With r²SCAN+U, we obtain for BaLuFe4O7 (space group P21) a magnetic moment per formula unit of 1.00 μB.
Calculations on ZrFe4Au (space group F-43m) with DFT (r2SCAN) yield a magnetic moment per formula unit of 9.21 μB.
With HSEsol, we obtain for Cs14TlAg7In6Cl42 (space group R-3) a net magnetic moment of 0.00 μB per formula unit.
With rev-vdW-DF2, we obtain for bismuth manganese trioxide (BiMnO3) (space group R3m) a net moment per formula unit of 4.0 μB.
With DFT-PBEsol, we obtain for RhMn3Ag2 (space group Amm2) (remark: not the ground state) a magnetic moment of 12.09 μB/formula unit.
With r²SCAN+D3(BJ), we obtain for TiV2SnS8 (space group P2/m) (remark: another spin order may be lower) a total spin moment of 2.02 μB/formula unit.
Calculations on Sc2Hf3 (space group Cmcm) with DFT-PBEsol yield a magnetic moment of 0.00 μB per formula unit.
With DFT (r2SCAN), we obtain for BaMoS3 (space group P-1) a magnetic moment per formula unit of 0.00 μB.